DFT results

Compound & Method & Remark & n-SBH [eV] & p-SBH [eV] \\
\hline
Ru(10$\bar{1}$1) (P6$_{3}$/mmc) on ZrO$_{2}$(110) (P2$_{1}$/c) & r2SCAN+rVV10 with HSE06 band edges & this method failed a lab check: a barrier's change between two metals on one substrate & 1.90 & 3.30 \\